When orthorhombic Rb₂LiPO₄ (Cmc2₁) is calculated with HSE06, the computed direct band gap is 6.38 eV and the computed band gap with SOC is 6.35 eV.

We ran r2SCAN on cubic TiPdAuAl (F4̄3m) and found that its λ at the reflectance dip is 580 nm and its reflectivity at the dip wavelength is 40 %.

We ran HSE06 on the (001) surface of Sr2SnVO6 (P21/c) (ending in Sr2O2 over 2 O, from the bulk band edges) and found that its surface electron affinity is 0.94 eV.

When the (210) surface of NbNiGe (Pnma) (ending in Ge over Nb) is calculated with r2SCAN, the vertical relaxation of surface germanium (negative towards the centre of the slab) is 0.05 Å.

We ran PBEsol on BaCuScSe3 (P21/m) (remark: doubtful: the gap is so narrow that the bands may be inverted) and found that its harmonic average of the effective mass of holes over crystal directions is 0.573 m0.

When LiFe3Cl9 (Cc) is calculated with r²SCAN+U+rVV10, the V_zz at the Li nucleus is -0.061 ×10²¹ V/m², the asymmetry parameter of the electric field gradient at Li is 0.60, the size of the Li NMR quadrupolar coupling C_Q is 0.059 MHz and the highest zero-field quadrupole resonance frequency of the Li nuclei is 0.031 MHz.

We ran r2SCAN on tetragonal Ca₂Rh₅InGa₂ (P4/mbm) and found that its intensity reflection coefficient at 450 nm is 44 %, its intensity reflection coefficient at 550 nm is 53 %, its intensity reflection coefficient at 633 nm is 55 % and its intensity reflection coefficient at 650 nm is 55 %.

We ran r²SCAN+rVV10 with HSE06 band edges on tetragonal AgLaOS(001) on cubic RbI(100) and found that its valence band offset ΔE_v (positive if lower in RbI) is 0.84 eV and its conduction band offset ΔE_c (positive if lower in RbI) is -1.37 eV.

When Ca5VO6 (C2/m) is calculated with HSE06, the mean free path above which phonons carry half of the heat at 300 K (Boltzmann transport, HSE06) is 63.1 nm, the τ_4ph⁻¹/τ_tot⁻¹ for heat-carrying phonons at T = 300 K (HSE06, Boltzmann equation) is 7.2 % and the relative increase in HSE06 κ_ph at T = 300 K with all elements monoisotopic is 1.31 %.

We ran r2SCAN on tetragonal RuRh₃Zn₂ (P4/mmm) and found that its ρλ product along the least favorable axis is 17.9 ×10⁻¹⁶ Ω m².

When rhombohedral caesium hexafluoroarsenate (R3̄) is calculated with r²SCAN shifted to the HSE06 gap, the long-wavelength refractive index is 1.43, the electronic contribution to the dielectric constant is 2.03, the refractive index at 589 nm is 1.43, the Δn (long-wavelength limit) is 0.005, the birefringence at 589 nm is 0.005 and the V_d is 100.

We ran r²SCAN+U on MgV2O4 (I41/a) and found that its net magnetization is 0.00 μB/atom.

When orthorhombic ZrFe₂Al (Immm) is calculated with r2SCAN (remark: doubtful: the cells may be in different spin or electronic states, so their differences needn't come from the stated change), the V/N is 15.0 Å^3/atom.

When tetragonal La₂IrZn₃Ga₄ (P4̄m2) is calculated with r2SCAN, the intensity reflection coefficient at 450 nm is 53 %, the intensity reflection coefficient at 550 nm is 55 %, the intensity reflection coefficient at 633 nm is 60 % and the intensity reflection coefficient at 650 nm is 60 %.

We ran r2SCAN on tetragonal EuAu₅Ga (I4̄m2) and found that its ⟨q_Bader⟩(Eu) is 1.48 e, its ⟨q_Bader⟩(Au) is -0.43 e and its ⟨q_Bader⟩(Ga) is 0.67 e.

When O at the S position (OS) in monoclinic barium disulfide (C2/c) (optimal growth conditions for forming the defect) is calculated with r²SCAN+rVV10 with HSE06 band edges (remark: further charges may be stable), the defect formation energy at mid-gap is 1.93 eV.